Computed values

Calculations on YScAl₄N₆ in Cm with MACE-MPA-0 (machine-learned potential) yield a conventional cell volume of 245.2 Å³, a number of atoms in the cell of 24 and a volume per atom of 10.22 Å³.

With r²SCAN+rVV10, we obtain for Tl₂SrSnTe₄ in I-42m a conventional cell volume (Z = 2) of 545.9 Å³.

With r²SCAN, we obtain for Mn₂GaO₆ in Pnnm a conventional cell volume of 170.5 Å³ and a number of atoms in the cell of 18.

Calculations on V2OH4 in C2/m with PBEsol yield a conventional cell volume (Z = 2) of 95.67 Å³.

With r²SCAN, we obtain for Cs₂PbZn₂Se₃S in Cm a conventional cell volume of 544.2 Å³ and a number of formula units Z of 2.

Calculations on TiN in P-6m2 with PET-OMat-S (machine-learned potential) yield a conventional cell volume (Z = 1) of 19.73 Å³ and a volume per atom of 9.863 Å³.

With PBEsol, we obtain for HfSnO₄ in I4₁/amd a conventional cell volume of 310.3 Å³, a number of atoms in the cell of 24 and a volume per atom of 12.93 Å³.

With r²SCAN+D3(BJ)-ATM, we obtain for SbNbO₄ in I4₁/a a conventional cell volume (Z = 4) of 301.6 Å³.

Calculations on CdCuW₂O₈ in P2 with PBE yield a conventional cell volume (Z = 1) of 148.1 Å³.

Calculations on Be₄FeSi in F-43m with LAK yield a conventional cell volume (24 atoms) of 198.7 Å³.

Calculations on MgYAu₂ in Amm2 with OFR2 yield a conventional cell volume of 170.4 Å³ and a number of atoms in the cell of 8.

With r²SCAN+rVV10, we obtain for LiBiO₂ in R-3m a conventional cell volume (hexagonal axes) of 315.4 Å³ and a number of formula units Z of 6.

Calculations on ScCoSi₂ in Cmcm with r²SCAN yield a conventional cell volume of 219.4 Å³ and a number of formula units Z of 4.

With PET-OMat-S (machine-learned potential), we obtain for KTaO3 in Pm-3m a conventional cell volume (5 atoms) of 65.29 Å³.

Calculations on Ti₂SnS₆ in P-3m1 with rVV10 yield a conventional cell volume (9 atoms) of 189.3 Å³ and a volume per atom of 21.03 Å³.

Calculations on Ta3Se2 in I4/mmm with rev-vdW-DF2 yield a conventional cell volume of 194.2 Å³ and a number of atoms in the cell of 10.